{"formula": "FePb₂O₅", "sg": "Cmcm, orthorhombic", "xc": "DFT-HSE06", "calculated band gap [eV]": 0.00}
{"formula": "Ru4NiAl3Ge2", "sg": "C2/m", "xc": "HSE12", "calculated band gap [eV]": 0.00}
{"formula": "lithium tellurate", "sg": "P4₁22, tetragonal", "xc": "DFT-HSE06", "calculated band gap [eV]": 4.43}
{"formula": "MgY2Se3", "sg": "I4/mmm", "case": "(100) surface, 7.9 Å film", "xc": "mBEEF", "calculated band gap [eV]": 0.00}
{"formula": "NaLi₂FeCO₇P", "sg": "P2₁, monoclinic", "xc": "DFT-HSE06", "calculated band gap [eV]": 4.22}
{"formula": "CoLa₃Sr", "sg": "Cmmm, orthorhombic", "xc": "DFT-r2SCAN", "calculated band gap [eV]": 0.00}
{"formula": "Al₄Sb₂O₉", "sg": "Pbam, orthorhombic", "xc": "DFT-r2SCAN", "calculated band gap [eV]": 3.40}
{"formula": "Ge₅Te₄Se", "sg": "C2/m, monoclinic", "xc": "DFT-HSE06", "calculated band gap [eV]": 0.41}
{"formula": "VIBr", "sg": "P2₁/m, monoclinic", "xc": "DFT-HSE06", "calculated band gap [eV]": 3.85}
{"formula": "Sn₂Rh", "sg": "Fm3̄m, cubic", "measured": "Sn2Rh (C16, I4/mcm): band gap 0 eV (a metal, no gap)", "xc": "DFT-PBEsol", "calculated band gap [eV]": 0.00}
{"formula": "AgCuZnSnTe4", "sg": "I-4", "xc": "DFT-HSE06", "calculated band gap [eV]": 0.75}
{"formula": "AmGa₂Se₄", "sg": "Cccm, orthorhombic", "xc": "DFT-HSE06", "calculated band gap [eV]": 1.22}